Simulation summary

B1 KF(100)/orthorhombic BaI2(100) junction | r2SCAN+rVV10 | W_sep 0.133 J/m2 | shortest interatomic distance across the interface 3.30 angstrom | interfacial dipole shift -0.766 eV